Simulation summary

Crystal; Space group; Method; Result
trigonal Cd5S2Se4Zn; P31m; MACE-MPA-0 (machine-learned potential); volume of the conventional unit cell (Z = 1) 333.3 Å³
orthorhombic AlHf9Si4; Fmmm; r2SCAN meta-GGA; "conventional cell volume 4144 Å³; number of formula units Z 16"